6H-SiC (000-1) with a V3B2 overlayer
functional: r2SCAN meta-GGA
specific interface energy γ_i: 2.69 J m⁻²